crystal & space group & theory & result \\
\hline
barium zinc gallium germanide BaZn$_{2}$GaGe & I$\bar{4}$m2, #119 & PBEsol & unit cell volume 211.7 Å³; number of atoms in the cell 10 \\
Be3CdTe4 & P-43m & AM05 & unit cell volume 199.9 Å³; number of atoms in the cell 8; volume per atom 24.98 Å³ \\